Computed values

Q: What does r2SCAN meta-GGA give for an Al2CaGe2O8(0001) slab (P-3) (top layer half a layer of Ca, then 3 O, from the bulk band edges)?
A: The surface ionization energy is 5.74 eV.

Task: estimate the r2SCAN meta-GGA result for an O4RuY(10-1) slab (P21/c) (top layer 2 O, then O, from the bulk band edges).
Answer: surface ionization energy 6.74 eV